| Crystal | Space group | Case | Method | Remark | Result | experiment |
|---|---|---|---|---|---|---|
| La₂RhN₃ | Immm | - | DFT (r2SCAN) | - | 2p orbital population per N atom (occupied states) 3.9; band center ε_2p − E_F of occupied N states -2.35 eV | - |
| LaCuAu | P6̄m2 | - | DFT (r2SCAN) | - | ε_2 at 0.5 eV excluding the intraband (Drude) term 58; ε_2 at 0.75 eV excluding the intraband (Drude) term 52; ε_2 at 1 eV excluding the intraband (Drude) term 44; ε_2 at 1.25 eV excluding the intraband (Drude) term 39; ε_2 at 1.5 eV excluding the intraband (Drude) term 19; ε_2 at 2 eV excluding the intraband (Drude) term 6.1 | - |
| Na2SrWF8 | Pmmm | - | r2SCAN+U shifted to the HSE06 gap | - | direct optical absorption onset E_onset at 1 μm⁻¹ 4.67 eV; calculated blueshift of the absorption onset from the bandgap 1.59 eV; direct optical absorption onset E_onset at 10 μm⁻¹ 6.62 eV; absorption coefficient at 589 nm from direct transitions 0.00 per μm; theoretical maximum power conversion efficiency of a 0.5 μm thick solar cell from direct absorption 0.0 % | - |
| CsTlGeS₃ | P1̄ | - | r2SCAN+rVV10 | - | m*_DOS (electrons) 1.7 m_e; N_C (300 K) 5.6e+19 per cm³; energy difference between the first and second conduction bands 0.85 eV; effective mass of a hole (m*_h) 1.4 m_e; density-of-states mass m_d* for holes 1.5 m_e; effective valence band density of states (300 K) 4.5e+19 per cm³ | - |
| L12 VRh₃(100)/orthorhombic SrV₂O₆(001) stack | - | - | r2SCAN+rVV10 | - | closest atomic contact across the interface 1.73 Å; interfacial dipole energy 0.434 eV | - |
| CaO₂ | C2/c | hole-type charge carriers | r2SCAN + spin-orbit coupling | - | peak τ-scaled power factor σS²/τ at 300 K 24 ×10¹⁰ W/(m K² s); peak τ-scaled power factor σS²/τ at 600 K 38 ×10¹⁰ W/(m K² s); peak τ-scaled power factor σS²/τ at 900 K 42 ×10¹⁰ W/(m K² s) | - |
| TiGe | P6₃/mmc | - | DFT (r2SCAN) | - | density ρ 5.766 g cm⁻³; avg. NN distance r_NN 2.602 Å; cell parameter a 3.857 Å; c 5.387 Å; ⟨d_NN⟩ (Ti site, 6-fold coordination) 2.602 Å | TiGe (orthorhombic, Pmm2): density = 5.86 g/cm³ |
| AgBi₇O₈Cl₈ | P4mm | - | HSE06+D3 | - | calculated E_g (with SOC) 1.87 eV; density ρ 7.66 g cm⁻³; energy above the lowest-energy combination of other phases 92 meV atom⁻¹ | - |
| AgCuZrSe₃ | P2₁/m | - | DFT (r2SCAN) | - | Pugh's ratio B/G 3.58; P-wave velocity V_P 3.02 km/s; shear sound velocity 1.36 km/s; Debye sound velocity v_D 1.54 km/s; Debye temperature (Θ_D) 164 K; minimal lattice thermal conductivity (k_min) 0.41 W/m-K | - |
| MgTe | R3m | - | r2SCAN+D4 | - | softest optical mode frequency at q = 0 (negative if unstable) 31.99 cm^-1; one-third of the trace of the high-frequency dielectric tensor 4.962; static refractive index n(0) averaged over directions 2.228; linear birefringence (e-ray index minus o-ray index) 0.011 | - |
| Sr₂CaPt₂ | Immm | - | DFT (r2SCAN) | - | color coordinate L* 71; colour parameter a* 5; b* 7; CIELAB chroma C* 9 | - |
| VSe | P6₃/mmc | at 600 K | DFT (r2SCAN) | - | single-grain lattice thermal conductivity κ_l (a axis, 100 nm grain) 5.6 W/m-K; lattice thermal conductivity κ_L of an individual 100 nm crystallite along the b axis 5.6 W/m-K; intragrain lattice thermal conductivity along c for a grain size of 100 nm 9.4 W/m-K | - |
| Zr₃RhCo₂Ga₃ | - | (101̄0)-oriented film, about 12 Å thick (on the ordered crystal's own axes) | hybrid DFT (HSE06) | - | vacuum work function 4.00 eV | - |
| TlDyIn₂Cl₆ | R3 | - | r2SCAN+rVV10 shifted to the HSE06 gap | - | refractive index at 589 nm (E ⊥ c) 2.08; refractive index along the c axis at 589 nm 2.13 | - |
| C14H16O5 | P-1 | - | r2SCAN+rVV10 | - | H–O nearest-neighbor distance 0.97 Å; C–H nearest-neighbor distance 1.08 Å; C–O nearest-neighbor distance 1.22 Å; nearest-neighbour C–C distance 1.38 Å | - |
| PtCuAgIn | F4̄3m | - | DFT (r2SCAN) | - | ε_2 at 0.5 eV excluding the intraband (Drude) term 58; ε_2 at 0.75 eV excluding the intraband (Drude) term 27; ε_2 at 1 eV excluding the intraband (Drude) term 9.2; ε_2 at 1.25 eV excluding the intraband (Drude) term 5.1; ε_2 at 1.5 eV excluding the intraband (Drude) term 2.9; ε_2 at 2 eV excluding the intraband (Drude) term 5.1 | - |
| Gd2S3-type Y₂O₃ | - | - | DFT (r2SCAN) | - | density ρ 5.855 g cm⁻³; avg. NN distance r_NN 2.266 Å; cell parameter a 5.977 Å; lattice parameter b 3.316 Å; c 12.93 Å; d_min(Y–any atom) 2.226 Å | Y2O3 (bcc, Ia-3): density = 5.03 g/cm³ |
| CoPtPd₂ | Pmmm | - | hybrid DFT (HSE06) | - | magnetization M 0.80 μB/atom | - |
| BeCd₂Te₃ | P3m1 | +2.4% biaxial strain in the (0001) plane | DFT (r2SCAN) | - | softest optical mode frequency at q = 0 (negative if unstable) 21.52 cm^-1; one-third of the trace of the high-frequency dielectric tensor 7.311; static refractive index n(0) averaged over directions 2.704 | - |
| La₂Pd₄CuAs₃ | P4̄m2 | - | DFT (r2SCAN) | - | volume 19.2 Å³/atom | - |
| Cs₂MnAlS₄ | Fddd | - | r2SCAN+rVV10 | - | hull distance 58 meV atom⁻¹; cohesion energy 3.97 eV per atom; density ρ 3.32 g cm⁻³ | - |
| Ni₉InGa₂ | P4/mmm | - | DFT (r2SCAN) | - | partial DOS of Ni 3d states at E_F per eV and Ni atom 0.62; partial DOS of In 5s states at E_F per eV and In atom 0.13; partial DOS of In 5p states at E_F per eV and In atom 0.14; partial DOS of Ga 4s states at E_F per eV and Ga atom 0.11; partial DOS of Ga 4p states at E_F per eV and Ga atom 0.14 | - |
| ordered AlAs₀.₅P₀.₅ | R3m | - | DFT (r2SCAN) | - | density ρ 3.06 g cm⁻³; energy above the lowest-energy combination of other phases 8 meV atom⁻¹; cohesion energy 4.04 eV per atom | - |
| Ca₃OsO₆ | P2₁/c | - | hybrid DFT (HSE06) | - | calculated band-gap energy 1.37 eV | - |
| antifluorite Rb₂O | - | - | r2SCAN+rVV10 | - | average electron effective mass 0.37 m_e | - |
| hexagonal NiSb(0001)/hexagonal YCuO₂(101̄0) stack | - | - | r2SCAN+rVV10 | - | closest atomic contact across the interface 1.89 Å | - |
| K₂MnBr₅ | I4mm | - | r2SCAN + spin-orbit coupling | - | Mn orbital moment for magnetization along the c axis 0.023 μB | - |
| cubic NaF(100)/tetragonal Ba₃SiO₅(001) heterojunction | - | - | r2SCAN+rVV10 with HSE06 band edges | - | valence band offset ΔE_v (positive if lower in Ba₃SiO₅) -5.26 eV; conduction band offset ΔE_c (positive if lower in Ba₃SiO₅) -1.36 eV | - |
| W₃Cr₂ | P4/mmm | - | DFT (r2SCAN) | - | average Bader volume of W 16.3 Å³; average Bader volume of Cr 10.9 Å³ | - |
| Ni₃OF₅ | P1 | - | r2SCAN+U shifted to the HSE06 gap | - | direct optical absorption onset E_onset at 1 μm⁻¹ 2.98 eV; calculated blueshift of the absorption onset from the bandgap 0.17 eV; direct optical absorption onset E_onset at 10 μm⁻¹ 3.55 eV; absorption coefficient at 589 nm from direct transitions 0.00 per μm; theoretical maximum power conversion efficiency of a 0.5 μm thick solar cell from direct absorption 3.8 % | - |
| Sb₂SeSI₂ | Pm | - | r2SCAN + spin-orbit coupling | - | r2SCAN band gap with spin-orbit coupling 1.27 eV | - |
| K₂Mg₅Sn₃ | I4/mmm | electron transport | r2SCAN + spin-orbit coupling | The undoped crystal's own electrons and holes change the coefficient by 10 μV/K or more up to 10²⁰ per cm³ at 300 K, up to 10²¹ at 600 K and up to 10²¹ at 900 K, and the second set's often at heavier doping and lower temperature too. Those values hang on the overlap, and on giving electrons and holes the same relaxation time. r2SCAN can close a real gap. HSE06 gives these bands no gap | thermoelectric power at 300 K and a carrier density of 1e+19 cm⁻³ -1 μV/K; thermoelectric power at 300 K and a carrier density of 1e+20 cm⁻³ -12 μV/K; thermoelectric power at 300 K and a carrier density of 1e+21 cm⁻³ -48 μV/K | - |